According to hybrid DFT (HSE06), Nb2CsPS10 (Pc, #7) has a calculated smallest direct band-gap energy Eg,dir of 2.48 eV and a calculated fundamental gap including spin–orbit effects of 2.45 eV.

According to hybrid DFT (HSE06), Na3ScPu2Te6 (C2/m) has a calculated smallest direct band-gap energy Eg,dir of 1.82 eV.

According to hybrid DFT (HSE06), Cs3NaBe2H8 (P-3m1) has a calculated smallest direct band-gap energy Eg,dir of 5.41 eV and a calculated fundamental gap including spin–orbit effects of 5.31 eV.

At the hybrid DFT (HSE06) level, the mercury beryllium sulfide Hg3BeS4 (I-42m, #121) shows a calculated smallest direct band-gap energy Eg,dir of 1.41 eV.

At the hybrid DFT (HSE06) level, the cesium potassium plutonium iodide CsK2PuI6 (R3, #146) shows a calculated smallest direct band-gap energy Eg,dir of 3.01 eV.

According to hybrid DFT (HSE06), C17H12Mn2O5 (Pmn2_1, #31) has a calculated smallest direct band-gap energy Eg,dir of 3.21 eV and a calculated fundamental gap including spin–orbit effects of 3.20 eV.

At the hybrid DFT (HSE06) level, GeSe2 (germanium diselenide) (Fdd2, #43) shows a calculated smallest direct band-gap energy Eg,dir of 2.53 eV. Experimentally, GeSe2 (P21/c) has a band gap of 2.5 eV (crystalline).

At the hybrid DFT (HSE06) level, ZnGeN3H7S2 (R3, #146) shows a calculated smallest direct band-gap energy Eg,dir of 3.12 eV, a density ρ of 1.48 g/cc and an E_hull (compound itself excluded from the hull) of 43 meV per atom.

According to hybrid DFT (HSE06), AgInS2 (silver indium sulfide) (Pmn2_1, #31) has a calculated smallest direct band-gap energy Eg,dir of 0.21 eV, a calculated fundamental gap including spin–orbit effects of 0.15 eV and a calculated smallest same-k valence-to-conduction gap with SOC of 0.21 eV. As measured, AgInS2 (chalcopyrite, I-42d) has a band gap of 1.88 eV (300 K, direct) and a band gap of 1.9 eV (direct, at unspecified low temperature, electroreflectance).

At the hybrid DFT (HSE06) level, C14H18Cl2N2PdS2 (P2_1/c, #14) shows a calculated smallest direct band-gap energy Eg,dir of 2.70 eV and a calculated fundamental gap including spin–orbit effects of 2.63 eV.

At the hybrid DFT (HSE06) level, Ca3Al2TiSi3O13F2 (P-1) shows a calculated smallest direct band-gap energy Eg,dir of 4.95 eV, a density ρ of 3.46 g/cc and an E_hull (compound itself excluded from the hull) of 16 meV per atom.

According to r2SCAN+rVV10, Pb3O2(SO4) (dibasic lead sulfate) (P2_1/m, #11) has a calculated smallest direct band-gap energy Eg,dir of 3.34 eV and a calculated fundamental gap including spin–orbit effects of 3.07 eV.

At the hybrid DFT (HSE06) level, the radium calcium tungsten oxide Ra2CaWO6 (Fm-3m, #225) shows a calculated smallest direct band-gap energy Eg,dir of 4.29 eV, a calculated fundamental gap including spin–orbit effects of 4.25 eV and a calculated smallest same-k valence-to-conduction gap with SOC of 4.28 eV.

According to hybrid DFT (HSE06), the potassium dysprosium sulfide KDyS2 (R-3m, #166) (remark: 4f levels left out) has a calculated smallest direct band-gap energy Eg,dir of 3.97 eV.

According to hybrid DFT (HSE06), the silver chromium fluoride Ag5Cr2F12 (C2/m, #12) has a calculated smallest direct band-gap energy Eg,dir of 1.98 eV.

At the hybrid DFT (HSE06) level, NaTl3Np3S8 (R-3m) shows a calculated smallest direct band-gap energy Eg,dir of 2.10 eV.

According to r2SCAN+rVV10, the rubidium sodium cadmium selenide RbNaCdSe2 (P3m1, #156) has a calculated smallest direct band-gap energy Eg,dir of 1.13 eV.

At the hybrid DFT (HSE06) level, the neptunium tin chloride Np2SnCl8 (C2/m, #12) shows a calculated smallest direct band-gap energy Eg,dir of 3.13 eV.

According to hybrid DFT (HSE06), the potassium lithium copper bromide KLiCuBr3 (C2/m, #12) has a calculated smallest direct band-gap energy Eg,dir of 3.55 eV and a calculated fundamental gap including spin–orbit effects of 3.48 eV.

According to hybrid DFT (HSE06), the manganese scandium fluoride MnScF5 (C2/c, #15) has a calculated smallest direct band-gap energy Eg,dir of 5.87 eV.

At the hybrid DFT (HSE06) level, the thallium copper tantalum sulfide TlCu2TaS4 (Ama2, #40) shows a calculated smallest direct band-gap energy Eg,dir of 2.78 eV, a calculated fundamental gap including spin–orbit effects of 2.46 eV and a calculated smallest same-k valence-to-conduction gap with SOC of 2.48 eV.

At the hybrid DFT (HSE06) level, Cs2TiB2O6 (R-3m, #166) shows a calculated smallest direct band-gap energy Eg,dir of 3.67 eV and a calculated fundamental gap including spin–orbit effects of 3.67 eV.

At the hybrid DFT (HSE06) level, Cr2Tl3SbSe6 (C2/m, #12) shows a calculated smallest direct band-gap energy Eg,dir of 0.25 eV.

At the hybrid DFT (HSE06) level, the potassium iron niobium selenide KFeNbSe3 (P2_1/m, #11) shows a calculated smallest direct band-gap energy Eg,dir of 0.74 eV.